{"formula": "EuGa2H8", "sg": "I4/m", "xc": "r²SCAN", "unit cell volume [Å³]": 352.7, "number of formula units Z": 2, "volume per atom [Å³]": 16.03}
{"formula": "orthorhombic BaCuO2", "sg": "Cmmm", "xc": "PET-MAD-S 1.6 (machine-learned potential)", "unit-cell volume [Å³]": 244.5, "number of formula units Z": 4, "volume per atom [Å³]": 15.28}
{"formula": "MgZn2Se3", "sg": "Imm2", "xc": "r2SCAN+D3(BJ)-ATM", "cell volume V [Å³]": 283.2, "number of atoms in the cell": 12, "volume per atom [Å³]": 23.60}
{"formula": "Li2In2SiS6", "sg": "Cc", "xc": "vdW-DF3-opt2", "unit cell volume [Å³]": 954.8, "number of formula units Z": 4}
{"formula": "orthorhombic BAl3As4", "sg": "Amm2", "xc": "PBEsol", "volume of the unit cell (Z = 2) [Å³]": 328.5, "volume per atom [Å³]": 20.53}
{"formula": "monoclinic Cs2BaZn2S4", "sg": "C2/m", "xc": "PBEsol", "volume of the conventional unit cell [Å³]": 522.6, "number of atoms in the cell": 18, "volume per atom [Å³]": 29.03}
{"formula": "monoclinic V3Co2Ir", "sg": "C2/m", "xc": "HSE06", "cell volume [Å³]": 144.5, "number of atoms in the cell": 12}
{"formula": "orthorhombic NiPtGe4", "sg": "P21212", "xc": "PBEsol", "volume of the conventional unit cell [Å³]": 196.2, "number of atoms in the cell": 12, "volume per atom [Å³]": 16.35}